First-principles data

According to HSE06+SOC, p-type conduction in ordered Hf0.75Ti0.25O2 (No. 2) has a maximum PF/τ at 300 K of 14 ×10¹⁰ W/(m K² s), a maximum PF/τ at 600 K of 26 ×10¹⁰ W/(m K² s) and a maximum PF/τ at 900 K of 33 ×10¹⁰ W/(m K² s).
At the r2SCAN level, In2 Pt3 Sb1 (No. 63) shows a bandwidth of hyperbolic dispersion of 0.00 eV and a mean imaginary dielectric constant ε₂ due to interband transitions at wavelengths of 800 to 2500 nm of 35.
At the PBEsol with the coupling to phonons level, Nb1 Rh1 Si1 (No. 62) shows a Sommerfeld coefficient of 1.66 mJ/(mol K²).
According to r2SCAN+rVV10, AlInAs2 (100) (P-4m2) [zincblende (110)] with an OsSb2 (010) (Pnnm) overlayer has a separation work of 1.44 J/m², a minimum atom–atom distance between film and substrate of 2.58 Å and an interfacial dipole of -0.103 eV.
At the r2SCAN with HSE06 band edges level, Cl on O's site in Ga4TiO8 (C2/m) (site 4i at 0.44 0 0.08) (remark: further charges may be stable) shows an emission FWHM at 300 K for hole capture in charge state 0 of 0.62 eV.
At the HSE06 level, Ag1 Cs1 H3 Na1 (No. 11) shows a calculated Eg^dir of 3.05 eV and a calculated band gap with SOC of 2.93 eV.
According to r2SCAN shifted to the HSE06 gap, O6 Rb1 Ru1 U1 (No. 74) has a n (E ∥ a, λ = 589 nm) of 3.56, a real part of the refractive index for E ∥ b at 589 nm of 2.52 and a refractive index nc at 589 nm of 2.53.
According to r2SCAN, Bi1 Rh2 Y1 (No. 123) has a calculated band gap with SOC of 0.00 eV.
According to r2SCAN, Ge4 Pt2 Sr3 (No. 12) has a V/N of 24.6 Å³ per atom.
According to r2SCAN+rVV10 with HSE06 band edges, Im-3m Nb(110) on R-3 ZnPtF6(01-12) (remark: this method failed a lab check: a barrier's change between two metals on one substrate) has an electron Schottky barrier of 0.886 eV and a hole Schottky barrier of 3.38 eV.
According to HISS, Al4 As3 Ga1 N2 (No. 119) (at 12 gigapascals) has a V/N of 15.1 Å³ per atom.
According to r2SCAN, LaHfRh (P4/nmm) has a V/N of 24.3 Å³ per atom.
At the r2SCAN level, Ga1 O4 V1 (No. 63) (600 K) shows an ω at 50% κph accumulation (100 nm grains) of 102 cm^-1 and an ω at 90% κph accumulation (100 nm grains) of 334 cm^-1.
At the HSE06 level, Ba2 Cu1 Zn1 (No. 194) shows a DOS near EF (about ±0.2 eV) of 0.729 states/eV per atom.
According to r2SCAN, Nd1 Pt1 Sn1(10-10) surface (No. 189) (outermost layer Nd, subsurface Pt) has a surface formation energy of 1.22 J/m².
At the r2SCAN+rVV10 level, H1 S1 Se1 Y1 (No. 6) shows an enthalpy of mixing ΔH_mix from the Pmn21 end members YHSe2 and YHS2 of 9.035 meV atom⁻¹.
According to r2SCAN, BaAg(SeO3)2 (C2/c) has a B/G of 2.62, a vl of 3.51 km s⁻¹, a transverse acoustic velocity of 1.76 km s⁻¹, an average sound velocity of 1.98 km s⁻¹, a θ_Debye of 226 K and a κL,min of 0.58 W m⁻¹ K⁻¹.
According to r2SCAN+rVV10, Co1 Ga1 La4 (No. 15) (remark: the magnetic order is undecided) has a magnetic moment of 0.08 μ_B/atom.
At the r2SCAN level, CdSeO3 (P21/c) shows an electron density-of-states effective mass of 1.9 m_0, a Nc at 300 K of 6.5e+19 cm⁻³, a ΔE to next CB of 0.04 eV, a hole effective mass of 4.7 m_0, a hole DOS mass mdh of 4.6 m_0 and an effective density of states in the valence band at 300 K of 2.5e+20 cm⁻³.
At the r2SCAN+SOC level, p-type conduction in As2 Ba2 Cd1 (No. 36) (remark: The undoped crystal's own electrons and holes change the coefficient by 10 μV/K or more up to 10¹⁸ per cm³ at 900 K, and the second set's often at heavier doping and lower temperature too. Those values hang on the gap, and on giving electrons and holes the same relaxation time. r2SCAN usually makes a gap too narrow. HSE06 gives these bands a gap of 1.03 eV) shows an absolute Seebeck coefficient S(T = 600 K) at doping level N = 1e+18 cm⁻³ of 537 μV K⁻¹, an absolute Seebeck coefficient S(T = 600 K) at doping level N = 1e+19 cm⁻³ of 344 μV K⁻¹, an absolute Seebeck coefficient S(T = 600 K) at doping level N = 1e+20 cm⁻³ of 178 μV K⁻¹ and an absolute Seebeck coefficient S(T = 600 K) at doping level N = 1e+21 cm⁻³ of 72 μV K⁻¹.
At the HSE06 level, AgPdGaO4 (Imma) shows a calculated band gap of 1.24 eV.
According to r2SCAN, Al3 Mn1 Ru2 Ti3 (No. 189) has a V/N of 14.6 Å³ per atom.
According to r2SCAN+rVV10, C4H4Br2CuN8O6 (No. 14) has an elastic stiffness C44 of 13.5 GPa, an elastic stiffness C55 of 11.0 GPa, an elastic stiffness C66 of 49.1 GPa, an elastic stiffness C15 of 7.0 GPa, an elastic stiffness C25 of -4.6 GPa and an elastic stiffness C35 of 0.2 GPa.
At the r2SCAN level, Bi1 Pd6 V1 (No. 123) shows a mean atoms-in-molecules (AIM) charge on V of 1.27 e, a mean atoms-in-molecules (AIM) charge on Pd of -0.32 e and a mean atoms-in-molecules (AIM) charge on Bi of 0.65 e.
According to HSE06, Cu1 Ti1 Zr1 (No. 65) (remark: without LO-TO splitting) has a maximum zone-center phonon frequency (no LO-TO splitting) of 261 cm^-1.
According to HSE06, Ba2 Mn1 O3 (No. 15) has an ε_inf of 4.01, an index of refraction of 2.00, a Δn of 0.019, a below-bandgap Fresnel reflectance of 0.112 and an electronic polarizability of 12.8 Å³ per formula unit.
At the MS2 level, rhombohedral Sb (R-3m) shows an isotropic modulus of rigidity of 33.4 GPa, a tensile modulus (isotropic) of 81.4 GPa, a polycrystalline Poisson's ratio ν of 0.220, a single-crystal elastic constant C11 of 108 GPa, a single-crystal elastic constant C12 of 26.2 GPa and a single-crystal elastic constant C13 of 29.6 GPa. When it is measured, the shear modulus is 19.61 GPa (polycrystal, 298 K), the Young's modulus is 77.9 GPa (as-cast), the Poisson's ratio is 0.33 (293 K), the C11 is 101.3 GPa (single crystal, 295 K), the C12 is 34.5 GPa (single crystal, 295 K) and the C13 is 26.4 GPa (single crystal, 298 K).
At the r2SCAN+rVV10 with HSE06 band edges level, v_Sb in ordered In0.5Al0.5Sb (No. 122) (remark: further charges may be stable) shows a zero-phonon line for electron capture in charge state +1 of 0.68 eV, a reorganization energy for electron capture by the q = +1 defect of 0.24 eV, an average phonon energy for electron capture in charge state +1 of 13 meV, a Huang–Rhys factor (lower bound) for electron capture in the +1 charge state of 18.8, a classical ΔEb for nonradiative electron capture at charge +1 of 0.20 eV and a peak emission energy Eem for electron capture at charge +1 (if radiative) of 0.44 eV.
At the r2SCAN level, H6 La1 Na1 Ni1 (No. 156) shows an E_above_hull of 55 meV atom⁻¹, a cohesive energy of 3.03 eV atom⁻¹ and a D_calc of 4.27 g/cm^3.
According to r2SCAN+rVV10, Br6 Cu1 K1 Ti1 (No. 5) has a me* of 7.60 m_0.
According to r2SCAN+U shifted to the HSE06 gap, Al2 La3 O9 Ti1 (No. 12) has a calculated onset energy in excess of the band gap Eg of 0.53 eV, a direct-transition absorption coefficient α(589 nm) of 3.1 per μm and a limiting efficiency of a 0.5-micrometre-thick solar cell based on the direct absorption spectrum of 19.1 %.
According to r2SCAN+rVV10, v_Se (q = 0) in Ac4 Pt1 Se3 (No. 65) (2b site (0.5, 0, 0), under Se-rich conditions) has a ΔEf without atomic relaxation of 4.91 eV and a change in total magnetic moment of 0.0 μ_B.